Calculated properties

Compound, Symmetry, Theory, Remark, Result
manganese(II) tetraborate, F-43m, DFT (r2SCAN), -, unit cell volume (Z = 4) 413.8 Å³; volume per atom 8.620 Å³
BiMnRb, P4/nmm, r2SCAN+rVV10, -, volume of the unit cell (Z = 2) 197.3 Å³
Nb3Ta2W, R-3m, mBEEF, -, unit cell volume (hexagonal axes) 319.0 Å³; number of atoms in the cell 18; volume per atom 17.72 Å³
BaFeNpO5, C2/c, r2SCAN+U, -, conventional cell volume (32 atoms) 515.2 Å³
ordered W0.6Mo0.4, I4/mmm, LAK, -, cell volume V 162.2 Å³; number of atoms in the cell 10
CuNiO4, Amm2, DFT (LDA), -, unit-cell volume (Z = 2) 103.1 Å³
Fe5MnTl4, P4/mmm, PET-OMat-S (machine-learned potential), doubtful: it relaxed to a cell whose proportions differ from the given one's by over 8%, unit cell volume (10 atoms) 169.1 Å³; volume per atom 16.91 Å³
lanthanum mononitride, F-43m, r2SCAN-L, -, volume of the unit cell 175.7 Å³; number of formula units Z 4
In3B2P2Sb3, R3m, PET-OMAD-S (machine-learned potential), -, volume of the unit cell (hexagonal axes) 709.3 Å³; number of formula units Z 3
fcc elemental tantalum, -, DFT-PBEsol, -, conventional cell volume (4 atoms) 72.74 Å³
ITe4, R-3m, rev-vdW-DF2, -, "unit cell volume (hexagonal axes, Z = 3) 504.3 Å³"
C4Ta3W, P2/m, DFT-PBE, -, unit cell volume 86.87 Å³; number of atoms in the cell 8
zinc-blende GaAs, F-43m, PBE+D3(BJ), -, unit cell volume (8 atoms) 187.4 Å³; volume per atom 23.42 Å³
FeHf2Sn2Zr4, Amm2, DFT (r2SCAN), -, volume of the unit cell 380.2 Å³; number of formula units Z 2
Hf3TiTa4Si4, Amm2, SG4, -, cell volume V 412.1 Å³; number of atoms in the cell 24
TiVInC, P63mc, DFT (r2SCAN), -, cell volume V 113.1 Å³; number of atoms in the cell 8
HgSeTeZn, R3m, PET-OMAD-S (machine-learned potential), -, conventional cell volume (hexagonal axes) 339.7 Å³; number of atoms in the cell 12; volume per atom 28.31 Å³
Mn2Rh2C, P4/mmm, DFT (r2SCAN), -, cell volume (Z = 1) 64.40 Å³
gamma-MoC, P-6m2, DFT-PBEsol, -, unit-cell volume (2 atoms) 20.27 Å³
Nb4W3, R-3m, MACE-MPA-0 (machine-learned potential), -, conventional cell volume (hexagonal axes) 361.5 Å³; number of atoms in the cell 21; volume per atom 17.21 Å³
Ge3Si3N8, R3, PET-OMAD-S (machine-learned potential), -, conventional cell volume (hexagonal axes) 438.3 Å³; number of formula units Z 3
MgNiF4, Cmmm, DFT-PBEsol, -, unit cell volume 131.2 Å³; number of formula units Z 2
Sc2Hf2CoIrCu2, P-4m2, PET-OMat-S (machine-learned potential), -, volume of the conventional unit cell 133.5 Å³; number of formula units Z 1
Ga2In3N5, I-4m2, DFT (r2SCAN), -, volume of the conventional unit cell 275.8 Å³; number of formula units Z 2
beta-KrF2, P42/mnm, rVV10, -, conventional cell volume (Z = 2) 118.4 Å³
Ge6N8Sr, Imm2, DFT (r2SCAN), -, unit-cell volume (Z = 2) 408.7 Å³
Ni9PdPt2, P4/mmm, MACE-MPA-0 (machine-learned potential), -, unit-cell volume 146.2 Å³; number of formula units Z 1; volume per atom 12.18 Å³
tungsten diboride, R-3m, r2SCAN+SOC, -, unit cell volume (hexagonal axes) 85.81 Å³; number of formula units Z 3
Ag2BeS4Sn, I-4, DFT (r2SCAN), -, volume of the conventional unit cell 339.3 Å³; number of atoms in the cell 16
La2O8ScY, Cm, r2SCAN+D3(BJ), -, unit-cell volume (Z = 2) 323.3 Å³
AlMn2Zn6, Fmmm, DFT (r2SCAN), -, cell volume V (Z = 4) 503.6 Å³
Ca4PdPt, P4/mmm, DFT (r2SCAN), -, unit cell volume (Z = 1) 170.2 Å³